- NiPtRu₂Si₈ [R3m, rhombohedral]: r²SCAN cell volume V (hexagonal axes, 36 atoms) 527.6 Å³
- AsH₂O₁₀PZn₄ [P1, triclinic]: r²SCAN volume of the unit cell 201.4 Å³, number of atoms in the cell 18
- Co₄TiW [F-43m, cubic]: PET-OMat-S (machine-learned potential) cell volume 289.5 Å³, number of atoms in the cell 24
- ordered Ga₁.₅Al₁.₅PBi₂ [P3m1, trigonal]: optPBE-vdW cell volume (12 atoms) 349.3 Å³, volume per atom 29.11 Å³
- ordered Sr₀.₅Ca₀.₅RuP [Imma, orthorhombic]: GAM volume of the conventional unit cell (24 atoms) 540.4 Å³
- Fe₃Ge₂ [R-3m, rhombohedral]: r²SCAN (remark: doubtful) cell volume V (hexagonal axes) 412.5 Å³, number of formula units Z 6
- C₂N₂NbTi₃ [P4mm, tetragonal]: GFN1-xTB (tight binding) cell volume (Z = 1) 72.58 Å³, volume per atom 9.072 Å³
- BiPoBr [R-3m]: rev-vdW-DF2 conventional cell volume (hexagonal axes) 657.4 Å³, number of atoms in the cell 18
- AgHf₄Pt₃ [Pm, monoclinic]: rMS-RPBEl cell volume V 149.8 Å³, number of formula units Z 1
- alpha-Mg3Bi2 [P-3m1]: PBEsol cell volume V (Z = 1) 137.7 Å³, volume per atom 27.55 Å³
- AgAsSc₂Se₂ [I-4m2, tetragonal]: LDA cell volume V (12 atoms) 312.5 Å³
- SrNiGa [P4/nmm]: r²SCAN unit cell volume 138.7 Å³, number of formula units Z 2